Calculations on Hf4P (Pm-3m) with DFT (PBEsol) yield a ΔHf of -0.22 eV/atom.
Calculations on SrSeO3 (Pnma) with HSE06+D3 yield a ΔHf of -2.02 eV/atom. In experiments on SrSeO3 (phase not stated), the formation enthalpy is -250.4 kcal/mol, or -2.172 eV/atom (298 K).